First-principles data

With r²SCAN+rVV10, we obtain for Cmcm HfGe₂(021) on top of F-43m GaAs(110) a shortest distance across of 2.40 Å and an interface dipole of 0.13 eV.
Calculations on Fm-3m ScS(100) on top of I-4 ZnIn₂Se₄(100) with r²SCAN+rVV10 yield a shortest distance across of 2.71 Å and an interface dipole of -2.25 eV.
Calculations on F-43m CdTe(100) on top of F-43m InSb(100), lattice match 2 with r²SCAN+rVV10 yield a shortest distance across of 2.76 Å.
Calculations on Im-3m Ta(110) on top of Pnma AlO₂H(100) with r²SCAN+rVV10 yield a shortest distance across of 2.21 Å and an interface dipole of 1.99 eV.
Calculations on P2₁/c MoO₂(010) on top of R-3m B₆O(0001) with r²SCAN+rVV10 yield a shortest distance across of 1.39 Å and an interface dipole of 1.36 eV.
With r²SCAN+rVV10, we obtain for P2₁/m Pt₆Si₅(001) on top of Pmc2₁ AlGaN₂(010) [wurtzite (10-10)] a shortest distance across of 1.82 Å and an interface dipole of 0.79 eV.
Calculations on Cmcm TiSi2(001) on P6322 SrTa4O11(11-22) with r²SCAN+rVV10 yield a shortest distance across of 1.68 Å and an interface dipole of 0.70 eV.
Calculations on Fm-3m YSe(100) on P4mm PbTiO3(100) with r²SCAN+rVV10 yield a shortest distance across of 2.33 Å and an interface dipole of -0.56 eV.
Calculations on I41/amd Sn(100) on I4/mmm Bi2O2Se(101) with r²SCAN+rVV10 yield a shortest distance across of 2.15 Å.
Calculations on Fm-3m Cu(111) on P-3m1 BaMg2As2(10-11) with r²SCAN+rVV10 yield a shortest distance across of 2.52 Å and an interface dipole of 2.34 eV.
Calculations on Fm-3m InTe(111) on top of Pnma Sn₂S₃(001) with r²SCAN+rVV10 yield a shortest distance across of 2.56 Å and an interface dipole of -0.60 eV.
Calculations on Fm-3m SrSe(100) on top of Fd-3m ZnAl₂S₄(100) with r²SCAN+rVV10 yield a shortest distance across of 2.36 Å and an interface dipole of -1.33 eV.
With r²SCAN+rVV10, we obtain for P4/nmm TaMoN(001) on top of Cm B₄C(010) a shortest distance across of 1.53 Å and an interface dipole of -2.13 eV.
With r²SCAN+rVV10, we obtain for Cmcm TaB(111) on top of R-3m Sb₂Te₂Se(0001) a shortest distance across of 2.26 Å and an interface dipole of -0.137 eV.
Calculations on P6₃/mmc Ti₂AlC(0001) on top of F-43m InAs(110) with r²SCAN+rVV10 yield a shortest distance across of 2.46 Å and an interface dipole of 0.578 eV.
Calculations on R-3c Al₂O₃(01-12) on top of I-42d SiO₂(001) with r²SCAN+rVV10 yield a shortest distance across of 1.68 Å and an interface dipole of -2.17 eV.